Simulation summary

magnesium sulphate (I-4, No. 82) / r2SCAN / magnetic moment per formula unit: 0.00 μB
Cs3In2Cl9 (cesium indium chloride) (R-3c, No. 167) / r2SCAN+rVV10 / magnetic moment per formula unit: 0.00 μB
Ni2Ti4O9F2 (C2/m) / r2SCAN (remark: another spin order may be lower) / magnetic moment per formula unit: 3.99 μB
Ba2PbUO6 (barium lead uranium oxide) (Fm-3m, No. 225) / r2SCAN / magnetic moment per formula unit: 0.00 μB
Ge2SeS (Pmc21, No. 26) / HSE06 / magnetic moment per formula unit: 0.00 μB
Ca2Pt3Si5 (calcium platinum silicide) (Ibam, No. 72) / r2SCAN / magnetic moment per formula unit: 0.00 μB
Zr3PS4 (C2/m, No. 12) / r2SCAN / magnetic moment per formula unit: 0.00 μB
wurtzite magnesium telluride (P63mc, No. 186) / HSE06+D3 / magnetic moment per formula unit: 0.00 μB
MnNi6As (manganese nickel arsenide) (Fm-3m, No. 225) / r2SCAN / magnetic moment per formula unit: 6.93 μB
tricalcium uranate (R-3, No. 148) / r2SCAN / magnetic moment per formula unit: 0.00 μB
Sr2CdReO6 (strontium cadmium rhenium oxide) (Fm-3m, No. 225) / WC (remark: another spin order may be lower) / magnetic moment per formula unit: 0.99 μB
Ti4AlSnB3N (P-6m2, No. 187) / r2SCAN / magnetic moment per formula unit: 0.00 μB